Calculated properties

r2SCAN+rVV10 gives ZrScY2Sb2 (space group Immm, orthorhombic) a volume of 25.5 Å³/atom.
rSCAN gives AuInTe2 (space group I-42d) (remark: doubtful: it includes the strain energy of another functional's geometry) a formation energy of -0.30 eV/atom.
r2SCAN gives AlGa2Pd5 (space group Pbam, orthorhombic) a unscreened plasma energy of free electrons of 3.77 eV, a least unscreened plasma energy over polarisations of 3.42 eV, a lowest plasmon of 17.06 eV, a plasmonic quality −ε1/ε2 at 633 nm of 0.44, a sunlight absorbed by an opaque piece of 35 % and a daylight through a 10 nm film of 28 %.
PET-OMat-S (machine-learned potential) gives Ag3RuSc4 (space group P4/mmm, tetragonal) a shear modulus (Hill average) of 35.75 GPa, a Young's modulus (Hill average) of 94.64 GPa, an elastic constant C11 of 136.2 GPa, an elastic constant C12 of 67.56 GPa, an elastic constant C13 of 71.79 GPa and an elastic constant C33 of 112.7 GPa.
r2SCAN gives AlGa5Ca6 (space group Cmmm, orthorhombic) an elastic constant (C11) of 91.4 GPa, an elastic constant (C12) of -0.5 GPa, an elastic constant (C13) of 34.4 GPa, an elastic constant (C22) of 93.2 GPa, an elastic constant (C23) of 33.2 GPa and an elastic constant (C33) of 57.9 GPa.
r2SCAN gives Sn2Ag3Si3P6 (space group I-43m, cubic) a bulk modulus of 76 GPa.
SevenNet-l3i5 (machine-learned potential) gives VRh (space group Pmma) (on the lattice of CrRh) a lowest optical phonon at the zone centre (negative if imaginary) of 54.89 cm⁻¹.
HISS predicts that chalcopyrite-type CuPN2 has a computed band gap by HISS of 4.00 eV and a computed excess of the least direct gap over the band gap by HISS of 0.39 eV.
HSE06 gives Ga5AlP4As2 (space group P3m1) (+2% uniaxial strain along [11-20]) a lowest optical phonon at the zone centre (negative if imaginary) of 44.98 cm⁻¹.
r2SCAN gives AuPdF5(01-1) (space group P-1, triclinic) (F termination above F and PdAuF, from the bulk band edges) a surface electron affinity of 6.88 eV.
r2SCAN gives Al3IrV12 (space group Pmmm, orthorhombic) a mean Bader basin volume (V) of 12.6 Å³, a mean Bader basin volume (Ir) of 22.4 Å³ and a mean Bader basin volume (Al) of 14.6 Å³.
r2SCAN predicts that Mg2IrPt (space group P4/mmm) has an interband ε2 (3 eV) of 8.0 and an interband ε2 (5 eV) of 5.5.